Computed values

Compound, Space group, Functional, Result
Er2RhAl4Ge2, I4/mmm, r2SCAN meta-GGA, unit cell volume (18 atoms) 336.1 Å³; volume per atom 18.67 Å³
AuZnGaAs2, P2/m, DFT-LDA, unit cell volume (5 atoms) 94.09 Å³; volume per atom 18.82 Å³
CaHOF, Pmn21, r2SCAN meta-GGA, unit cell volume 97.07 Å³; number of atoms in the cell 8
Ti5Rh, Cmmm, r2SCAN meta-GGA, unit cell volume (Z = 2) 194.9 Å³
anorpiment (arsenic(III) sulfide), -, DFT-LDA, unit cell volume (Z = 4) 444.3 Å³; volume per atom 22.22 Å³
Hf4S, P2/c, DFT (PBEsol), unit cell volume (Z = 2) 206.3 Å³; volume per atom 20.63 Å³
SrNiIn4, Cmcm, r2SCAN meta-GGA, unit cell volume (Z = 4) 563.8 Å³
KAgHgS2, C2/m, DFT (PBEsol), unit cell volume 525.5 Å³; number of formula units Z 4; volume per atom 26.28 Å³
V2MnOs2, I4mm, PET-OMat-S (machine-learned potential), unit cell volume (10 atoms) 134.4 Å³
zinc aluminum telluride, P-42m, DFT-LDA, unit cell volume (Z = 1) 201.2 Å³
copper(I) vanadate, C2, r²SCAN+U, unit cell volume 187.0 Å³; number of formula units Z 2
TiPtCu4, F-43m, WC, unit cell volume (Z = 4) 303.8 Å³
Sr8AsP3Cl4, R-3m, r²SCAN+rVV10, unit cell volume (hexagonal axes) 1430 Å³; number of formula units Z 3
Mg4ZnTe5, R3m, r2SCAN meta-GGA, unit cell volume (hexagonal axes) 981.9 Å³; number of formula units Z 3
Al2S2Se, I41md, r2SCAN meta-GGA, unit cell volume 489.3 Å³; number of atoms in the cell 20
Co6NiPt5, Immm, r2SCAN meta-GGA, unit cell volume (Z = 2) 310.8 Å³